[DFT (r2SCAN)] intermetallic ZrTi5Zn6 in Immm, No. 71: elastic stiffness C44 = 101 GPa, elastic stiffness C55 = 18.5 GPa, elastic stiffness C66 = 95.4 GPa
[r2SCAN with HSE06 band edges] bismuth indium oxide Bi3InO6 in R-3, No. 148, point defect V_{O}, crystallographic site 18f, atomic coordinates (0.06, 0.2, 0.39) (remark: further charges may be stable): (0/2+) level relative to the valence band maximum = 1.98 eV, (0/2+) level's depth below the conduction band minimum = 1.40 eV